Within DFT-HSE06, Co5Ni3Ru2 (space group Amm2) (remark: doubtful: it includes the strain energy of another functional's geometry) is found to have an enthalpy of formation of 0.08 eV per atom.
Within OFR2, Ti6PdPt (space group Pm-3) is found to have an enthalpy of formation of -0.50 eV per atom.
C11H9N5O (space group P21) was studied in r²SCAN+rVV10, where its enthalpy of formation equals -0.06 eV per atom.
Within DFT-r2SCAN, MgCdSi2As4 (space group I-4) is found to have an enthalpy of formation of -0.32 eV per atom.
V12AlSb3 (space group Pmmm) was studied in DFT-r2SCAN, where its enthalpy of formation equals -0.25 eV per atom.
FeRh8 (space group I4/mmm) was studied in DFT-r2SCAN, where its enthalpy of formation equals -0.02 eV per atom.
Zr2IrRu3 (space group R-3m) was studied in DFT-r2SCAN, where its enthalpy of formation equals -0.49 eV per atom.
GaSiO2 (space group P1) was studied in DFT-r2SCAN, where its enthalpy of formation equals -2.21 eV per atom.
Sr3BiO6 (space group R-3) was studied in DFT-r2SCAN, where its enthalpy of formation equals -2.18 eV per atom.
Within r²SCAN+U+rVV10, K2NaCrBr6 (space group P21/c) is found to have an enthalpy of formation of -1.55 eV per atom.
Ti3CdC2 (space group P3m1) was studied in DFT-r2SCAN, where its enthalpy of formation equals -0.74 eV per atom.
Within GAM, V2Al (space group Cmcm) is found to have an enthalpy of formation of -0.19 eV per atom.
wolframite-type manganese(II) tungstate was studied in DFT-PBEsol (remark: not the ground state), where its enthalpy of formation equals -1.98 eV per atom. Measurements on MnWO4 (P2/c) find a formation enthalpy of -1305 kJ/mol (monoclinic, 298 K).
Within optB86b-vdW, Ba16CuZn3Ga4N16 (space group P-1) is found to have an enthalpy of formation of -0.62 eV per atom.
Within DFT-r2SCAN, Zr2Cr4Ni3C3 (space group C2/c) is found to have an enthalpy of formation of -0.27 eV per atom.
Within DFT-r2SCAN, Cs5Ge3 (space group Amm2) is found to have an enthalpy of formation of -0.14 eV per atom.
Within vdW-DF-cx, In2B4PSb5 (space group P3m1) (remark: doubtful: it includes the strain energy of another functional's geometry) is found to have an enthalpy of formation of 0.33 eV per atom.
CaAg4Sb2 (space group R-3m) was studied in DFT-r2SCAN, where its enthalpy of formation equals -0.32 eV per atom.
Within r²SCAN+rVV10, Rb3Ce2USe6 (space group C2/m) is found to have an enthalpy of formation of -1.89 eV per atom.
Within DFT-HSE06, MgZn2As2 (space group P-3m1) is found to have an enthalpy of formation of -0.43 eV per atom.
Within DFT (LDA), ReFeAl (space group I4mm) (remark: doubtful: it includes the strain energy of another functional's geometry) is found to have an enthalpy of formation of -0.29 eV per atom.
Within DFT-r2SCAN, ScMg3Ag (space group Pnma) is found to have an enthalpy of formation of -0.09 eV per atom.
Within DFT (LDA), Sn2WMoSe8 (space group P3m1) (remark: doubtful: it includes the strain energy of another functional's geometry) is found to have an enthalpy of formation of -0.26 eV per atom.
Within DFT-r2SCAN, HfZn3 (space group I4/mmm) is found to have an enthalpy of formation of -0.22 eV per atom.
Within r²SCAN+rVV10, Li2YNpCl8 (space group P2/m) is found to have an enthalpy of formation of -2.38 eV per atom.
Within DFT-r2SCAN, AcNiZn2 (space group Cmcm) is found to have an enthalpy of formation of -0.34 eV per atom.
La2RuCN2 (space group Immm) was studied in r²SCAN+rVV10, where its enthalpy of formation equals -0.79 eV per atom.
HfCoGa2 (space group Cmcm) was studied in DFT-r2SCAN, where its enthalpy of formation equals -0.47 eV per atom.
Mg3GeTe4 (space group I-42m) was studied in TM, where its enthalpy of formation equals -0.53 eV per atom.
Within SevenNet-0 (machine-learned potential), FeRuSi8 (space group Cmmm) is found to have an enthalpy of formation of -0.28 eV per atom.
Ba4GeP4 (space group P42/nmc) was studied in r²SCAN+rVV10, where its enthalpy of formation equals -1.12 eV per atom.
Within DFT-r2SCAN, Ba2YCu5S6 (space group C2/m) is found to have an enthalpy of formation of -1.30 eV per atom.